{"compound": "GaGeTe (gallium germanium telluride)", "space_group": "R-3m", "method": "DD-r2SCANH with spin-orbit coupling", "excess of the least direct gap over the band gap by DD-r2SCANH [eV]": 0.00}
{"compound": "rock salt barium oxide", "method": "DD-r2SCANH with spin-orbit coupling", "excess of the least direct gap over the band gap by DD-r2SCANH [eV]": 0.00}
{"compound": "Li4Cu2SbAsS8", "space_group": "Cm", "method": "DD-r2SCANH with spin-orbit coupling", "excess of the least direct gap over the band gap by DD-r2SCANH [eV]": 0.06}